| crystal | space group | functional | result |
|---|---|---|---|
| YPtP | P63/mmc | r2SCAN | closest Pt–P contact distance 2.37 Å; closest Y–Pt contact distance 3.07 Å |
| Sc$_5$NpN$_6$ | C2/m, #12 | r2SCAN | closest Sc–N contact distance 2.23 Å; closest Np–N contact distance 2.31 Å |
| S$_2$O$_5$F$_2$ | P$\bar{4}$2$_1$c, #114 | r2SCAN+rVV10 | closest S–O contact distance 1.41 Å; closest S–F contact distance 1.54 Å |
| Fr$_2$CdFe(CN)$_6$ | Fm$\bar{3}$m, #225 | r2SCAN | closest C–N contact distance 1.17 Å; closest Fe–C contact distance 1.88 Å; closest Cd–N contact distance 2.32 Å; closest Fr–N contact distance 3.81 Å |